First-principles data

Within MACE-MPA-0 (machine-learned potential), Ti3In (Pmmn, No. 59) is found to have a unit cell volume of 145.5 Å³ and a number of formula units Z of 2.

NaMnO4 (I41/a) was studied in r²SCAN, where its conventional cell volume (24 atoms) equals 309.4 Å³ and its volume per atom equals 12.89 Å³.

Within r²SCAN, AgYS2 (I41/amd) is found to have a unit cell volume (16 atoms) of 351.5 Å³.

wurtzite GaAs was studied in PBEsol+D3(BJ), where its volume of the conventional unit cell equals 90.22 Å³ and its number of atoms in the cell equals 4.

LaGdZn2As2O2 (P4mm, No. 99) was studied in r²SCAN, where its volume of the unit cell equals 146.4 Å³ and its number of formula units Z equals 1.

chalcopyrite CuAlS2 (I-42d, No. 122) was studied in r²SCAN, where its unit-cell volume (16 atoms) equals 293.1 Å³.

Within GFN1-xTB (tight binding), CoPtNi2Si4 (P21/m, No. 11) (remark: doubtful: it relaxed to a cell whose proportions differ from the given one's by over 8%) is found to have a volume of the conventional unit cell of 223.5 Å³ and a number of atoms in the cell of 16.

UNi2 (Cmcm, No. 63) was studied in HSE06, where its unit cell volume equals 178.3 Å³ and its number of formula units Z equals 4.